Calculated properties

compound & symmetry & case & method & mean density of states in a window of roughly ±0.4 eV centred on E_F [states/eV per atom] \\
\hline
monoclinic titanium & C2/m & substitutional hafnium atom (site 1 of 2), 1 out of 36 & DFT-r2SCAN & 1.265 \\